formula, symmetry, system, method, result, observed
tetragonal Sc2BGe2, I4/mmm, -, PET-OMAD-S (machine-learned potential), lowest q = 0 optical phonon frequency ν_opt (minus sign if imaginary) -94.44 1/cm, -
zinc-blende InP, F-43m, [111] axis strained uniaxially by +2%, Vashishta (force field), lowest q = 0 optical phonon frequency ν_opt (minus sign if imaginary) 308.8 1/cm, -
rhombohedral Al4C3, R-3m, -, PET-OMat-S (machine-learned potential), lowest q = 0 optical phonon frequency ν_opt (minus sign if imaginary) 160.5 1/cm; Tr(κL)/3 at 300 K 22.43 W/mK; κL perpendicular to c at 300 K 23.73 W/mK; lattice thermal conductivity parallel to c (300 K) 19.83 W/mK; average lattice thermal conductivity of the isotopically pure crystal at 300 K 22.48 W/mK, -
cubic TiC, -, "+1.6% biaxial strain parallel to (110), zero out-of-plane strain", PET-OMAD-S (machine-learned potential), lowest q = 0 optical phonon frequency ν_opt (minus sign if imaginary) 472.1 1/cm, -
cubic TiNiSi, F-43m, at a pressure of 15 GPa, DFT (PBEsol), lowest q = 0 optical phonon frequency ν_opt (minus sign if imaginary) 344.3 1/cm; Tr(κL)/3 at 300 K 52.58 W/mK; average lattice thermal conductivity of the isotopically pure crystal at 300 K 59.30 W/mK, -
tetragonal TiTaCN, P4/mmm, -, PET-OMAD-S (machine-learned potential), lowest q = 0 optical phonon frequency ν_opt (minus sign if imaginary) 191.5 1/cm, -
cubic YSn3, Pm-3m, same cell size and shape as YIn3, DFT (r2SCAN), lowest q = 0 optical phonon frequency ν_opt (minus sign if imaginary) 73.16 1/cm; λ 1.039; average distance an electron travels between collisions at 300 K 4.634 nm, -
rhombohedral ordered CsBa1.5Sr1.5, R3m, -, PET-OMat-S (machine-learned potential), lowest q = 0 optical phonon frequency ν_opt (minus sign if imaginary) 24.56 1/cm, -
hexagonal HfC, P63mc, -, DFT (r2SCAN), lowest q = 0 optical phonon frequency ν_opt (minus sign if imaginary) 71.95 1/cm, -
trigonal Zr2TaC2N, P-3m1, -, SevenNet-l3i5 (machine-learned potential), lowest q = 0 optical phonon frequency ν_opt (minus sign if imaginary) 95.63 1/cm, -
W2Mo, P-3m1, -, EAM (force field), lowest q = 0 optical phonon frequency ν_opt (minus sign if imaginary) 142.6 1/cm, -
tetragonal W2Al3, I4/mmm, -, DFT (r2SCAN), lowest q = 0 optical phonon frequency ν_opt (minus sign if imaginary) 112.2 1/cm, -
tetragonal TiGaAl, I41md, -, PET-OMAD-S (machine-learned potential), lowest q = 0 optical phonon frequency ν_opt (minus sign if imaginary) 92.13 1/cm, -
Pb2SeTe, P4/mmm, -, DFT (r2SCAN), lowest q = 0 optical phonon frequency ν_opt (minus sign if imaginary) -49.17 1/cm, -
berndtite (SnS2), P-3m1, at a pressure of 3 GPa, PET-OMat-S+D3(BJ) (machine-learned potential), lowest q = 0 optical phonon frequency ν_opt (minus sign if imaginary) 211.7 1/cm, -
cubic LiGa2Sn, Fm-3m, -, rev-vdW-DF2, lowest q = 0 optical phonon frequency ν_opt (minus sign if imaginary) 101.9 1/cm, -
tetragonal Li2SrGa2, I4/mmm, (001)-plane biaxial strain: +1%, DFT (PBE), lowest q = 0 optical phonon frequency ν_opt (minus sign if imaginary) 77.32 1/cm, -
rhombohedral GaBAsSb, R3m, (0001)-plane biaxial strain: +1.6%, MACE-MPA-0 (machine-learned potential), lowest q = 0 optical phonon frequency ν_opt (minus sign if imaginary) 71.76 1/cm, -
Cu2InAlO4, P-3m1, -, SevenNet-0 (machine-learned potential), lowest q = 0 optical phonon frequency ν_opt (minus sign if imaginary) 41.46 1/cm, -
D022 TiAl3, I4/mmm, -, DFT (PBEsol), lowest q = 0 optical phonon frequency ν_opt (minus sign if imaginary) 202.6 1/cm; 300 K lattice-scattering resistivity in the basal plane 9.654 μΩ·cm; c-axis ρe-ph at 300 K 10.46 μΩ·cm; λ 0.161; average distance an electron travels between collisions at 300 K 15.43 nm, "TiAl3 (I4/mmm): resistivity = 20 μΩ cm (film, approximate value)"
rhombohedral TiSiC2, R3m, -, PET-OMat-S (machine-learned potential), lowest q = 0 optical phonon frequency ν_opt (minus sign if imaginary) 151.8 1/cm, -
cubic Li2S, -, -, DFT (PBEsol), lowest q = 0 optical phonon frequency ν_opt (minus sign if imaginary) 336.7 1/cm, -
rhombohedral VWCO, R3m, -, PET-MAD-S 1.6 (machine-learned potential), lowest q = 0 optical phonon frequency ν_opt (minus sign if imaginary) 159.0 1/cm, -
trigonal InGaScAs3, P3m1, -, SevenNet-0 (machine-learned potential), lowest q = 0 optical phonon frequency ν_opt (minus sign if imaginary) 42.94 1/cm, -
MgHgZnTe3, P3m1, -, PET-OMAD-S (machine-learned potential), lowest q = 0 optical phonon frequency ν_opt (minus sign if imaginary) 17.91 1/cm, -
Cu3SbTe4, P-43m, -, PET-OMAD-S (machine-learned potential), lowest q = 0 optical phonon frequency ν_opt (minus sign if imaginary) 47.39 1/cm, -
hcp Cd, P63/mmc, at a pressure of 1 GPa, PET-OMat-S (machine-learned potential), lowest q = 0 optical phonon frequency ν_opt (minus sign if imaginary) 35.18 1/cm, -
WN2, Fd-3m, +4.5% uniaxial strain along [001], DFT (PBE), lowest q = 0 optical phonon frequency ν_opt (minus sign if imaginary) 80.69 1/cm, -
trigonal Hf2ZrCN2, P3m1, -, PET-OMat-S (machine-learned potential), lowest q = 0 optical phonon frequency ν_opt (minus sign if imaginary) 93.10 1/cm, -
hexagonal ordered Zr0.5Hf0.5N, P-6m2, -, MACE-MPA-0 (machine-learned potential), lowest q = 0 optical phonon frequency ν_opt (minus sign if imaginary) 149.3 1/cm, -
trigonal PdAuGaSb, P3m1, -, DFT (r2SCAN), lowest q = 0 optical phonon frequency ν_opt (minus sign if imaginary) 61.28 1/cm, -
rhombohedral ZrTiGe, R3m, -, DFT (PBEsol), lowest q = 0 optical phonon frequency ν_opt (minus sign if imaginary) 194.2 1/cm, -